DFT results

When a hexagonal Ta12TlGe3C6Se6(0001) slab [P-62m, no. 189] is calculated with the study of adsorption in HSE06+D4 (starting from r2SCAN's structures), the energy of adsorption of oxygen from D4-corrected HSE06 is 2.57 eV.